Computed values

| formula | method | remark | static k value |
|---|---|---|---|
| amorphous Al58B42 oxynitride with 30% N | r²SCAN | a learned potential made the glass | 7.463 |